crystal & case & theory & lowest obtained energy ΔE_min at 3.23 Å defect spacing and charge +2, measured from the closest-pair configuration [eV] & lowest obtained energy ΔE_min at 3.73 Å defect spacing and charge +2, measured from the closest-pair configuration [eV] & lowest obtained energy ΔE_min at 3.74 Å defect spacing and charge +2, measured from the closest-pair configuration [eV] & lowest obtained energy ΔE_min at 4.54 Å defect spacing and charge +2, measured from the closest-pair configuration [eV] \\
\hline
GaN & defect pair of an aluminum dopant on a gallium site and a fluorine dopant on a nitrogen site & r2SCAN & -0.05 & -0.04 & -0.04 & -0.03 \\